DFT results

monoclinic Sr₂FeAl₃O₈ [P2₁, No. 4]; r2SCAN+U; largest longitudinal piezoelectric strain coefficient: 10.4 pC/N; largest longitudinal piezoelectric stress coefficient: 1.01 C/m²; largest transverse coefficient e31,f of a clamped film: 0.46 C/m²; hydrostatic piezoelectric coefficient: 7.0 pC/N; least principal strain coefficient in a field along the polar axis: -4.4 pC/N; largest piezoelectric shear coefficient: 11.38 pC/N